compound; space group; system; theory; result
CuPt-ordered AlGaAs2; -; Al antisite on the Ga site, in the growth that favours it most; r²SCAN with HSE06 band edges; defect formation energy of the 0 charge state for EF at the valence band edge 0.02 eV
Mo2W3V; Cmmm; -; r2SCAN meta-GGA; enthalpy of formation -0.06 eV atom⁻¹